silicon potassium boron oxide glass (K/(Si+K+B) = 0.28, B/(Si+K+B) = 0.11); r²SCAN (remark: a learned potential made the glass); dielectric constant κ (static): 5.423
MgMo₂O₂(PO₄)₂ (P-1); r2SCAN+U; K0: 109 GPa
MgZr₃O (Cmcm); r²SCAN; 450 nm reflectance: 54 %; 550 nm reflectance: 54 %; 633 nm reflectance: 55 %; 650 nm reflectance: 55 %
RaSeCl (Immm); r2SCAN+rVV10; average volume per atom: 36.1 Å³/atom
YFe₂AsN (Cmcm); r²SCAN; elastic constant C11: 209 GPa; elastic constant C12: 109 GPa; elastic constant C13: 85.5 GPa; elastic constant C22: 254 GPa; elastic constant C23: 81.2 GPa; elastic constant C33: 205 GPa
β-gallium oxide (C2/m), point defect Ti_Ga, Wyck. 4i, x/a = 0.34, y/b = 0, z/c = 0.19; HSE (remark: further charges may be stable); emission bandwidth at 300 K for hole capture by a center of charge 0: 0.68 eV
Pb₄Sn₃S₇ (Imm2), -4.5% [100] uniaxial strain, lateral dimensions fixed; r²SCAN; mean nearest-neighbor separation: 2.862 Å; shortest Pb nearest-neighbour distance: 2.892 Å; maximum first-shell Pb–neighbour separation r_max: 2.957 Å
LiAgMoO₄(100) surface (I-4), film thickness 10.1 Å; HSE; CBM depth below vacuum: 3.63 eV
Mg₂PtAg (Fm-3m); PBEsol + SOC; superconducting critical temperature Tc at μ* = 0.10: 0.00 K; superconducting critical temperature Tc at μ* = 0.16: 0.00 K
Pd₂Cu₂Au₅ (P-1); r²SCAN; K0: 161 GPa
lithium potassium tungstate (I-4); PET-OMat-S (machine-learned potential); elastic modulus C44: 14.31 GPa; Voigt-Reuss-Hill Poisson ratio ν_VRH: 0.223; polycrystalline longitudinal sound velocity: 3.147 km s⁻¹; speed of sound (shear waves, polycrystal): 1.880 km s⁻¹; Debye temperature ΘD from the average sound velocity: 234.3 K
MgHg₃Te₄ (P-43m); r2SCAN and r2SCAN+rVV10; frequency of the highest polar LO mode: 256 cm-1
Ti₆TaSiC₄ (P-6m2); vdW-DF2; E_f: -0.71 eV/atom
GaSb(111)A/Li₂O(111) interface; r2SCAN+rVV10; interface separation energy: 0.505 J/m²; shortest film–substrate distance: 2.07 Å; dipole potential step across the interface: 2.51 eV
Ta₃N₂ (R-3c); r²SCAN; K0: 316 GPa
zirconium zinc niobium tellurium oxide glass (Zr₀.₇₇Zn₀.₁₃Nb₀.₀₅Te₀.₀₅O₁.₈₉₅); r2SCAN+rVV10 (remark: a learned potential made the glass; this method failed its lab check; its conductivities tend to be low); κAF at 100 K: 0.475 W/(m K); κAF at 150 K: 0.668 W/(m K); κAF at 200 K: 0.804 W/(m K); κAF at 250 K: 0.899 W/(m K); κAF at 400 K: 1.05 W/(m K); κAF at 500 K: 1.09 W/(m K)